Computed values

According to DFT-LDA, ordered Zn0.5Cd0.5Se (P-4m2, #115) has a ΔE_mix vs. F-43m ZnSe and F-43m CdSe of 13.09 meV per atom.